Calculated properties

r²SCAN+rVV10 gives GaInMgSe4 in I-4, no. 82 (at 600 kelvin) a median mean free path of heat carriers of 39 nm, a median v_g (heat carriers) of 1.9 km s⁻¹ and a median τ_ph (heat carriers) of 17 ps.

DFT-r2SCAN gives SrBi2O6 in P-31m (at 600 K) a median mean free path of heat carriers of 18 nm, a median v_g (heat carriers) of 2.2 km s⁻¹ and a median τ_ph (heat carriers) of 7.4 ps.

DFT-r2SCAN gives La2O6S in C2/c, no. 15 (at 600 kelvin) a median mean free path of heat carriers of 5.8 nm, a median v_g (heat carriers) of 2.5 km s⁻¹ and a median τ_ph (heat carriers) of 2.6 ps.

r²SCAN+U predicts that NiMg3O4 in Pm-3m, no. 221 (at 300 kelvin) has a median mean free path of heat carriers of 200 nm, a median v_g (heat carriers) of 5.2 km s⁻¹ and a median τ_ph (heat carriers) of 35 ps.

r²SCAN+U predicts that FeYSr3O6 in R-3c, no. 167 (at 600 kelvin) has a median mean free path of heat carriers of 11 nm, a median v_g (heat carriers) of 3.2 km s⁻¹ and a median τ_ph (heat carriers) of 2.9 ps.

DFT-r2SCAN predicts that GaP in P42/mnm, no. 136 (at 600 kelvin) has a median mean free path of heat carriers of 210 nm, a median v_g (heat carriers) of 3.1 km s⁻¹ and a median τ_ph (heat carriers) of 60 ps.

r²SCAN+U gives ZrMn2Ba3O9 in P63/mmc, no. 194 (at 300 kelvin) a median mean free path of heat carriers of 51 nm, a median v_g (heat carriers) of 3.1 km s⁻¹ and a median τ_ph (heat carriers) of 14 ps.

DFT-r2SCAN gives YN in P63/mmc, no. 194 (at 600 kelvin) a median mean free path of heat carriers of 57 nm, a median v_g (heat carriers) of 3.8 km s⁻¹ and a median τ_ph (heat carriers) of 13 ps.